First-principles data

Within r2SCAN, intermetallic Sr$_{3}$CaAu (space group No. 8) is found to have a formation energy of -0.36 eV per atom. Within SevenNet-0 (machine-learned potential), neutral Vac$_{\mathrm{O}}$ in scandium titanium oxide ScTiO (space group No. 129) (24 atoms per supercell, pure elements as reference) is found to have a formation energy of 5.23 eV. Cs2RbCrOF5 (space group Fmm2) was studied in HSE06, where its calculated least direct gap equals 2.65 eV. the hafnium palladium antimonide Hf$_{2}$PdSb$_{3}$ (space group No. 115) was studied in HISS, where its lowest optical phonon at the zone centre (negative if imaginary) equals 46.11 cm⁻¹. A (130) slab of zirconium nickel oxide Zr$_{3}$NiO (space group No. 63) (ISPIN = 1) was studied in PBEsol, where its work function equals 3.67 eV. Within MACE-MPA-0 (machine-learned potential), intermetallic HfPd$_{2}$In (space group No. 123) ((001) plane strained biaxially by -0.8%) is found to have a lowest optical phonon at the zone centre (negative if imaginary) of 72.18 cm⁻¹. Within r2SCAN, intermetallic HfZrCu (space group No. 129) is found to have a shear modulus of 54 GPa and a Young's modulus of 141 GPa. Within r2SCAN, Ge$_{2}$PPd$_{8}$ (space group No. 12) is found to have an interband ε2 (0.5 eV) of 36, an interband ε2 (0.75 eV) of 26, an interband ε2 (1 eV) of 24, an interband ε2 (1.25 eV) of 25, an interband ε2 (1.5 eV) of 25 and an interband ε2 (2 eV) of 20. CsCl-type CsBr (space group Pm-3m) was studied in HSE06, where its TO phonon at Γ equals 59.2 cm⁻¹. In the lab, it shows a zone-centre TO phonon of 77 cm⁻¹ (CsCl structure, 298 K, IR reflectivity analysis). Within r2SCAN, intermetallic MgTiPtCu (space group No. 216) is found to have an interband ε2 (0.5 eV) of 42, an interband ε2 (0.75 eV) of 31, an interband ε2 (1 eV) of 39, an interband ε2 (1.25 eV) of 33, an interband ε2 (1.5 eV) of 27 and an interband ε2 (2 eV) of 18. the bismuth iron oxide Bi$_{2}$FeO$_{6}$ (space group No. 11) was studied in r2SCAN, where its formation energy equals -1.13 eV per atom. Within r2SCAN+U, the lithium lead nickel oxide Li$_{2}$PbNiO$_{4}$ (space group No. 91) is found to have a volume of 10.3 Å³ per atom. Li2AlO(BO3) (space group P21/c) was studied in r2SCAN, where its bulk modulus equals 75 GPa. the silver titanium fluoride Ag$_{2}$TiF$_{6}$ (space group No. 136) was studied in r2SCAN (remark: has imaginary modes), where its electronic permittivity equals 2.85, its refractive index equals 1.69, its birefringence equals 0.012, its reflectance below the gap equals 0.066, its electronic polarisability equals 12.6 Å³ per formula unit and its highest polar longitudinal frequency equals 641 cm-1. AsP$_{2}$Sb (space group No. 8) was studied in r2SCAN+rVV10 and r2SCAN (remark: signs depend on the cell's orientation), where its piezoelectric strain coefficient (d31) equals 9.9 pC/N, its piezoelectric strain coefficient (d32) equals 5.8 pC/N, its piezoelectric strain coefficient (d33) equals -29.8 pC/N and its piezoelectric strain coefficient (d35) equals 30.9 pC/N. Within r2SCAN+rVV10 and r2SCAN, CdIn$_{4}$P$_{4}$Se (space group No. 160) is found to have a strongest infrared line of 301 cm-1, a strongest infrared line's intensity of 1336 km/mol, a total infrared intensity of 3426 km/mol and a highest polar longitudinal frequency of 339 cm-1.